formula; symmetry; method; remark; result
HfZrSi2O8; I-4m2; RPBE; -; "volume of the conventional unit cell 271.4 Å³; number of formula units Z 2; volume per atom 11.31 Å³"
3R-moly disulfide; R3m; GFN1-xTB (tight binding); doubtful: it relaxed to a cell whose proportions differ from the given one's by over 8%; "volume of the conventional unit cell (hexagonal axes, 9 atoms) 160.1 Å³; volume per atom 17.79 Å³"
Na3Mg2SbS6; C2/m; r²SCAN; -; volume of the conventional unit cell (24 atoms) 482.2 Å³
SnZr2WTe8; P3m1; optB88-vdW; -; "volume of the conventional unit cell 377.5 Å³; number of formula units Z 1; volume per atom 31.46 Å³"
Zr2MoCN; C2; r²SCAN; -; volume of the conventional unit cell (20 atoms) 272.2 Å³
ZnV2N4; Fd-3m; MACE-MPA-0 (machine-learned potential); -; "volume of the conventional unit cell 573.4 Å³; number of formula units Z 8; volume per atom 10.24 Å³"
LiBaSb; P63/mmc; PBEsol; -; "volume of the conventional unit cell 184.4 Å³; number of atoms in the cell 6"
LiNi2Ga3; P6/mmm; r²SCAN; -; "volume of the conventional unit cell 89.22 Å³; number of atoms in the cell 6"